Computed values

We ran r2SCAN with HSE06 band edges on F on O's site in SrWON2 in P1 (site 1a at 0.49 0.0 0.04) (remark: further charges may be stable) and found that its charge-state transition level (+1/-1) referenced to the VBM is 1.31 eV.
We ran r2SCAN+rVV10 with HSE06 band edges on the hydrogen interstitial in AgZnInSe3 in Cm and found that its charge-state transition level (+1/0) referenced to the VBM is 0.94 eV and its charge-state transition level (+1/0) under the CBM is 0.01 eV.
When holes trapped by the film itself in amorphous Al3O3N (mean over sites) is calculated with HSE06 hybrid DFT (remark: this method failed its lab check in oxides; a learned potential made the glass), the charge-state transition level (+2/+1) referenced to the VBM is 1.09 eV, the charge-state transition level (+2/+1) under the CBM is 3.48 eV, the charge-state transition level (+1/0) referenced to the VBM is 0.97 eV, the charge-state transition level (+1/0) under the CBM is 3.60 eV, the charge-state transition level (+2/0) referenced to the VBM is 1.03 eV and the charge-state transition level (+2/0) under the CBM is 3.54 eV.
When magnesium substituting for yttrium in YSc3O6 in P2_1/m is calculated with HSE06 hybrid DFT, the charge-state transition level (+1/-1) referenced to the VBM is 0.72 eV and the charge-state transition level (+1/-1) under the CBM is 3.55 eV.
We ran DD-RSH-CAM on magnesium substituting for lutetium in Lu3B5O12 in Pmna (crystallographic site 8i, (x, y, z) = (0.14, 0.0, 0.31)) (remark: further charges may be stable) and found that its charge-state transition level (0/-1) referenced to the VBM is 2.05 eV and its charge-state transition level (0/-1) under the CBM is 6.94 eV.
When nitrogen substituting for oxygen in alpha-PbO2-type GeO2 in Pbcn is calculated with HSE06 hybrid DFT, the charge-state transition level (0/-1) referenced to the VBM is 2.73 eV and the charge-state transition level (0/-1) under the CBM is 1.24 eV.
When antisite nitrogen on the aluminum sublattice in w-AlN is calculated with r2SCAN with HSE06 band edges (remark: further charges may be stable), the charge-state transition level (+2/+1) referenced to the VBM is 1.28 eV, the charge-state transition level (+2/+1) under the CBM is 4.32 eV, the charge-state transition level (+1/0) referenced to the VBM is 2.49 eV, the charge-state transition level (+1/0) under the CBM is 3.11 eV, the charge-state transition level (0/-1) referenced to the VBM is 2.78 eV and the charge-state transition level (0/-1) under the CBM is 2.82 eV.
We ran HSE06 hybrid DFT on tin substituting for arsenic in α-As2Se3 (atomic position 4e: 0.37, 0.2, 0.76) and found that its charge-state transition level (+1/0) referenced to the VBM is 0.75 eV, its charge-state transition level (+1/0) under the CBM is 1.32 eV, its charge-state transition level (0/-1) referenced to the VBM is 0.84 eV and its charge-state transition level (0/-1) under the CBM is 1.23 eV.
When a tin monovacancy in pyrochlore Lu2Sn2O7 is calculated with r2SCAN with HSE06 band edges, the charge-state transition level (+4/+3) referenced to the VBM is 0.57 eV, the charge-state transition level (+4/+3) under the CBM is 3.85 eV, the charge-state transition level (+1/0) referenced to the VBM is 1.35 eV, the charge-state transition level (+1/0) under the CBM is 3.07 eV, the charge-state transition level (0/-1) referenced to the VBM is 1.93 eV and the charge-state transition level (0/-1) under the CBM is 2.49 eV.
When lithium substituting for strontium in cubic double perovskite Sr2AlNbO6 is calculated with DD-RSH-CAM, the charge-state transition level (+1/0) referenced to the VBM is 1.11 eV, the charge-state transition level (+1/0) under the CBM is 4.62 eV, the charge-state transition level (0/-1) referenced to the VBM is 1.13 eV and the charge-state transition level (0/-1) under the CBM is 4.60 eV.
We ran HSE06 hybrid DFT on a barium interstitial in Ba2MgBi2 in Cmc2_1 (remark: further charges may be stable) and found that its charge-state transition level (+2/+1) referenced to the VBM is 0.92 eV, its charge-state transition level (+2/+1) under the CBM is 0.03 eV, its charge-state transition level (+1/0) referenced to the VBM is 0.95 eV and its charge-state transition level (+1/0) under the CBM is 0.00 eV.
We ran PBE0 on scandium substituting for hafnium adjacent to zirconium substituting for hafnium in o-HfO2 in Pca2_1 and found that its charge-state transition level (+1/0) referenced to the VBM is 0.84 eV and its charge-state transition level (0/-1) referenced to the VBM is 1.09 eV.